{"compound": "LiSO3Cl", "space_group": "C2/m", "method": "r2SCANh", "unit cell volume (Z = 4) [Å³]": 412.3}
{"compound": "Mn2AlGe", "space_group": "I4mm", "method": "optPBE-vdW", "unit cell volume [Å³]": 109.8, "number of atoms in the cell": 8, "volume per atom [Å³]": 13.73}
{"compound": "Sn5Ge2Si3", "space_group": "Imm2", "method": "vdW-DF2", "unit cell volume [Å³]": 624.7, "number of atoms in the cell": 20}
{"compound": "Ta2VC3 (tantalum vanadium carbide)", "space_group": "P-3m1", "method": "r²SCAN", "unit cell volume (Z = 1) [Å³]": 62.59}
{"compound": "Hf2MoNi intermetallic", "space_group": "Fm-3m", "method": "r²SCAN", "unit cell volume (16 atoms) [Å³]": 270.1}
{"compound": "InGa3P3Sb", "space_group": "P3m1", "method": "PET-MAD-S 1.6 (machine-learned potential)", "unit cell volume (8 atoms) [Å³]": 189.3}
{"compound": "Ba2Te3O8", "space_group": "C2/c", "method": "r2SCAN+rVV10", "unit cell volume (52 atoms) [Å³]": 1261, "volume per atom [Å³]": 24.25}
{"compound": "Cu3Au-type Ni3Sn", "method": "r2SCAN+SOC", "unit cell volume [Å³]": 50.16, "number of formula units Z": 1, "volume per atom [Å³]": 12.54}
{"compound": "LaAl6 intermetallic", "space_group": "P4_2/mnm", "method": "r²SCAN", "unit cell volume (14 atoms) [Å³]": 274.7, "volume per atom [Å³]": 19.62}
{"compound": "AuCuIn intermetallic", "space_group": "I4/mmm", "method": "r²SCAN", "unit cell volume (Z = 4) [Å³]": 213.5, "volume per atom [Å³]": 17.79}
{"compound": "Sr3Cr2O5 (strontium chromium oxide)", "space_group": "Immm", "method": "r2SCAN+U", "unit cell volume [Å³]": 287.4, "number of formula units Z": 2}
{"compound": "CsMgP (cesium magnesium phosphide)", "space_group": "P4/nmm", "method": "SCAN+rVV10", "unit cell volume (Z = 2) [Å³]": 170.5}
{"compound": "B3 AlAs", "method": "GGA-PBE", "unit cell volume (Z = 4) [Å³]": 188.0}
{"compound": "Ba6Fe3Ge5Po5", "space_group": "R-3m", "method": "r²SCAN", "unit cell volume (hexagonal axes) [Å³]": 1922, "number of atoms in the cell": 57}
{"compound": "HgMg5Se4Te2", "space_group": "P3m1", "method": "TM", "unit cell volume (Z = 1) [Å³]": 344.1}
{"compound": "FeIr5 intermetallic", "space_group": "Cmmm", "method": "r²SCAN", "unit cell volume [Å³]": 167.0, "number of atoms in the cell": 12}